{"compound": "ZnTiPt6", "space_group": "P4/mmm, No. 123", "method": "PET-MAD-S 1.6 (machine-learned potential)", "volume of the conventional unit cell (Z = 1) [Å³]": 119.6}
{"compound": "YMgZr2N", "space_group": "P4/mmm, No. 123", "method": "r2SCAN", "conventional cell volume (Z = 1) [Å³]": 99.30}
{"compound": "MoMnAs", "space_group": "P4/nmm", "method": "r2SCAN+rVV10", "unit cell volume [Å³]": 92.69, "number of formula units Z": 2, "volume per atom [Å³]": 15.45}
{"compound": "B2NAs", "space_group": "I-42d, No. 122", "method": "WC", "unit cell volume [Å³]": 148.2, "number of formula units Z": 4, "volume per atom [Å³]": 9.261}
{"compound": "Mg4TeSSe2", "space_group": "P2/m, No. 10", "method": "PBEsol", "volume of the unit cell [Å³]": 167.4, "number of formula units Z": 1}
{"compound": "ReOs2Ir", "space_group": "Cmcm", "method": "r2SCAN", "volume of the unit cell [Å³]": 226.4, "number of formula units Z": 4}
{"compound": "BaCuZn2", "space_group": "Cmcm", "method": "PET-OMat-S (machine-learned potential)", "volume of the unit cell (16 atoms) [Å³]": 372.9}
{"compound": "BaSr3Zn8Al2Sn6", "space_group": "Fmm2, No. 42", "method": "PBEsol", "volume of the conventional unit cell [Å³]": 1829, "number of formula units Z": 4}
{"compound": "SnPtS3Se", "space_group": "Cm, No. 8", "method": "r2SCAN+rVV10", "unit cell volume [Å³]": 267.2, "number of formula units Z": 2, "volume per atom [Å³]": 22.27}
{"compound": "Y2ScIrGa3Sn2", "space_group": "Amm2", "method": "HSE06", "conventional cell volume (Z = 2) [Å³]": 377.2}
{"compound": "VZrTiN3", "space_group": "I4mm, No. 107", "method": "PBEsol", "volume of the conventional unit cell (Z = 2) [Å³]": 120.4, "volume per atom [Å³]": 10.04}
{"compound": "Ba2CaNAs", "space_group": "P4/mmm, No. 123", "method": "B1WC", "unit cell volume [Å³]": 138.1, "number of atoms in the cell": 5}
{"compound": "Li3CdNb2O4", "space_group": "R-3m", "method": "r2SCAN", "unit cell volume (hexagonal axes) [Å³]": 341.4, "number of formula units Z": 3}
{"compound": "Th3N2", "space_group": "P-3m1", "method": "r2SCAN", "cell volume [Å³]": 205.2, "number of atoms in the cell": 10}
{"compound": "Ba3ScBi3", "space_group": "Cmce, No. 64", "method": "HSEsol", "cell volume V (56 atoms) [Å³]": 2317}
{"compound": "beryllium telluride", "space_group": "F-43m, No. 216", "method": "AFQMC", "unit cell volume (8 atoms) [Å³]": 178.5, "volume per atom [Å³]": 22.32}